Computed values

According to RPBE, calcite-type manganese carbonate has a volume of the conventional unit cell (hexagonal axes) of 332.4 Å³ and a number of atoms in the cell of 30.

According to HSE06, Mo6AgNi in Pm-3 has a volume of the unit cell (Z = 1) of 119.1 Å³.

At the HSE06 level, CdMgBaGe2 in F222, No. 22 shows a cell volume (Z = 4) of 497.3 Å³ and a volume per atom of 24.86 Å³.

According to r2SCAN, PdIrFe4Si2 in P-4m2, No. 115 has a cell volume V (Z = 1) of 98.98 Å³ and a volume per atom of 12.37 Å³.

According to r2SCAN, Mg4SrBa in F-43m, No. 216 has a conventional cell volume (24 atoms) of 786.9 Å³ and a volume per atom of 32.79 Å³.

At the r2SCAN level, GaCu2Ba2 in P-3m1, No. 164 shows a conventional cell volume (5 atoms) of 155.3 Å³.

According to PBEsol+D3(BJ), SrSi6N8 in Imm2, No. 44 has a volume of the conventional unit cell of 348.1 Å³ and a number of formula units Z of 2.

At the PBEsol level, GaScRbF7 in Amm2, No. 38 shows a volume of the conventional unit cell of 268.6 Å³, a number of atoms in the cell of 20 and a volume per atom of 13.43 Å³.

At the PET-OMat-S (machine-learned potential) level, MnAs in Pnma shows a unit cell volume (8 atoms) of 113.2 Å³ and a volume per atom of 14.15 Å³.

At the PET-OMat-S (machine-learned potential) level, CuAlSiSe4 in I-4 shows a unit cell volume of 325.7 Å³ and a number of formula units Z of 2.

According to r2SCAN, WAu2O4 in P-1, No. 2 has a cell volume V of 418.3 Å³, a number of formula units Z of 4 and a volume per atom of 14.94 Å³.

According to r2SCAN+rVV10, Cs2Te3 in Immm, No. 71 has a unit cell volume (10 atoms) of 430.0 Å³.